First-principles data

* K₂AuPuO₆ (I4/mmm): r2SCAN shifted to the HSE06 gap refractive index in the long-wavelength limit 2.51, high-frequency dielectric constant ε_∞ 6.31, index of refraction at 589 nm 3.24, zero-frequency electronic birefringence Δn(0) 0.666, birefringence at a wavelength of 589 nm 1.585, direct optical absorption onset E_onset at 1 μm⁻¹ 1.92 eV
* HfNbPtS₆ (P3m1), (0001)-plane biaxial strain: -4.5%: vdW-DF-cx density of states within about 0.2 eV of the Fermi energy 0.257 states/eV per atom
* ZrNbSi (P4/nmm): r2SCAN EFG V_zz (Zr) -5.84 ×10²¹ V/m², EFG asymmetry parameter η at the Zr site 0.00, magnitude of the Zr quadrupole coupling constant 24.9 MHz, Zr NQR frequency ν_NQR (highest line) 7.46 MHz, EFG V_zz (Nb) -2.07 ×10²¹ V/m², EFG asymmetry parameter η at the Nb site 0.00
* KZn₂(BO₃)Cl₂ (R32), Cl on the O site, at the allowed chemical potentials that minimize its formation energy: r2SCAN with HSE06 band edges charge-state +1 formation energy (E_F at the VB maximum) -1.17 eV, charge-state 0 formation energy (E_F at the VB maximum) 3.20 eV, charge-state -1 formation energy (E_F at the VB maximum) 6.46 eV
* CrB(010) on top of InN(101̄0): r2SCAN+rVV10 (remark: this method failed a lab check: work of separation) work of interfacial separation 2.90 J/m2
* ZrAl₂ (P6/mmm): HSE12s cell volume per atom 18 Å^3/atom
* SbAsTeSe2 (R3m), electrons: r2SCAN+SOC (remark: The undoped crystal's own electrons and holes change the coefficient by 10 μV/K or more up to 10¹⁹ per cm³ at 600 K and up to 10¹⁹ at 900 K, and the second set's often at heavier doping and lower temperature too. Those values hang on the gap, and on giving electrons and holes the same relaxation time. r2SCAN usually makes a gap too narrow. HSE06 gives these bands a gap of 0.32 eV) thermoelectric power (TEP) at 300 K with doping of 1e+18 per cubic centimetre -222 μV/K, thermoelectric power (TEP) at 300 K with doping of 1e+19 per cubic centimetre -100 μV/K, thermoelectric power (TEP) at 300 K with doping of 1e+20 per cubic centimetre -69 μV/K
* MgHf3Ru2 (P4/mmm): r2SCAN number of interstitial electrons per formula unit 0.60
* CrTiTe4 (P2/m): r2SCAN+rVV10 ΔH_f -0.6 eV atom⁻¹
* C₁₄H₁₀ (P2₁), at 1 GPa: HSE06+BSE lowest direct exciton binding energy 0.997 eV
* KAuSe2 (P4/mbm), temperature: 300, mass of: K, mass: 133.0: Boltzmann equation in r2SCAN, with K's mass set to 133 wave-like tunneling fraction of the lattice thermal conductivity at 300 K from the Boltzmann transport equation in r2SCAN with the mass of one element altered 3.80 %, four-phonon contribution to the total scattering rate of heat-carrying phonons at 300 K with one element's mass modified (BTE, r2SCAN) 16.8 %, Λ_50 at 300 K (phonon BTE, r2SCAN, mass of one element changed) 10.1 nm, κ_ph,a (300 K, r2SCAN BTE, modified mass for one atomic species) 0.56 W/mK, phonon thermal conductivity along the b axis at T = 300 K from r²SCAN Boltzmann transport calculations with the mass of one atomic species modified 0.56 W/mK, r²SCAN Boltzmann transport lattice thermal conductivity κ_lat along c at 300 K with an artificial mass for one element 4.35 W/mK
* CsRbBr2F2 (I4mm), at 4 GPa: B3LYP+SOC cell volume per atom 26 Å^3/atom
* hexagonal CdSe(101̄0)/BaZnO₂(101̄0) heterostructure: r2SCAN+rVV10 with HSE06 band edges valence band lineup (CdSe measured from BaZnO₂) 1.13 eV, conduction band lineup (CdSe measured from BaZnO₂) -1.39 eV
* CaNiO₃ (P6₃mc): G0W0+BSE E_opt (first bright exciton) 2.841 eV
* V₆PdPt (Pm3̄): r2SCAN d(log moment)/d(log volume) 5.01, bulk modulus B 198 GPa
* alpha-MoSi2 (I4/mmm): r2SCAN phonon cutoff energy 58 meV
* amorphous zirconium yttrium oxynitride (Zr₀.₆₄Y₀.₃₆O₁.₃₂₄N₀.₃₃₁): r2SCAN+rVV10 (remark: a learned potential made the glass) constant-volume specific heat (harmonic approximation, 100 K) 0.179 J/g·K, constant-volume specific heat (harmonic approximation, 150 K) 0.277 J/g·K, constant-volume specific heat (harmonic approximation, 200 K) 0.351 J/g·K, constant-volume specific heat (harmonic approximation, 250 K) 0.404 J/g·K, constant-volume specific heat (harmonic approximation, 300 K) 0.442 J/g·K, constant-volume specific heat (harmonic approximation, 400 K) 0.489 J/g·K
* Rb₂TaSI₅ (I4mm): PET-OMAD-S (machine-learned potential) (remark: without LO-TO splitting) highest Γ-point phonon frequency 469 cm⁻¹
* AmBrCl (Pnma): r2SCAN+rVV10 μ_0M 1.05 T
* SrAuIn₂Ge (I4mm): r2SCAN elastic constant C11 80.3 GPa, elastic constant C12 51.3 GPa, elastic constant C13 42.4 GPa, elastic constant C33 111 GPa, elastic constant C44 27.4 GPa, elastic constant C66 29.7 GPa
* SrCu₄Ag (F4̄3m): r2SCAN unscreened plasma frequency 4.66 eV, rms electron group velocity at E_F 5.01 ×10⁵ m/s, ρλ 14.4 ×10⁻¹⁶ Ω m²
* C₈H₁₆Cl₃N₄S₂Sb (P1̄): r2SCAN+rVV10 distance to the convex hull 176 meV/atom, energy of cohesion 4.14 eV atom⁻¹, volumetric mass density 1.87 g/cc, formation enthalpy with spin-orbit coupling -0.287 eV atom⁻¹
* Rb₃InO₃ (C2/m): r2SCAN mean Bader effective charge Q_B of Rb 0.82 e, mean Bader effective charge Q_B of In 1.65 e, mean Bader effective charge Q_B of O -1.37 e
* quadruple perovskite NaCu₃Ru₄O₁₂: r2SCAN magnetic Curie temperature 300 K, magnetic ordering temperature in the mean-field approximation 484 K, paramagnetic Curie–Weiss temperature 118 K, bandwidth of the spin-wave dispersion 433 meV
* TiSi₂(010) [Fddd] on top of SrPd₂(111), coincidence cell 2: r2SCAN+rVV10 work of interfacial separation 2.29 J/m2, shortest film–substrate distance 2.29 angstrom, V_CPD 1.68 eV
* monoclinic Ga₂O₃, Li substitutional on Ga paired with a S substitutional on O: HSE06 (remark: Li_Ga–S_O(+4) has rearranged away from the named sites) metastable (3+/4+) defect level above the top of the valence band 3.00 eV, metastable (3+/4+) defect level below the bottom of the conduction band 1.18 eV
* BaMgAu2Sn (I-4m2): r2SCAN theoretical band gap in the presence of spin-orbit coupling 0.00 eV
* KIO4 (I41/a), interstitial H: r2SCAN with HSE06 band edges 0–0 transition energy for hole capture starting from charge state 0 2.79 eV, relaxation energy for hole capture in charge state 0 1.61 eV, mean phonon energy ħω for hole capture at q = 0 40 meV, lower limit of the Huang-Rhys parameter for hole capture at q = 0 40.6, classical energy barrier for hole capture by multiphonon emission at charge 0 0.22 eV, E_em (radiative h⁺ capture, initial charge 0) 1.18 eV
* C₁₆H₁₆CoN₂O₄ (P1̄): r2SCAN+rVV10 distance to the convex hull 158 meV/atom, energy of cohesion 5.05 eV atom⁻¹, volumetric mass density 1.72 g/cc
* LiGaGeSeS3 (P1): r2SCAN ΔH_f -0.8 eV atom⁻¹
* HfTi₃Ge₂ (P3̄m1): MS-B86bl cell volume per atom 17 Å^3/atom
* MgMnSe2 (P-4m2), (001) surface, ending in half a plane of Mn over Se: r2SCAN+rVV10 surface energy γ 0.9 J/m2